r2SCAN meta-GGA run on NaFe(SO4)F (C2/c) finished: magnetic moment per formula unit = 0.00 μB